Simulation summary

Cs2CaH2Cl2 in P4/mmm by PET-MAD-S 1.6+D3(BJ) (machine-learned potential) -> unit-cell volume (Z = 1) 227.5 Å³
Sb<sub>4</sub>SiS<sub>8</sub> in F-43m by MACE-MPA-0 (machine-learned potential) -> unit-cell volume (52 atoms) 1383 Å³, volume per atom 26.59 Å³